formula	symmetry	case	method	calculated band gap [eV]
WNi5Al4	P4/mmm	-1.5% (001) biaxial strain	DFT-HSE06	0.0
BaTc(PO4)2	C2/m	-	DFT-HSE06	3.4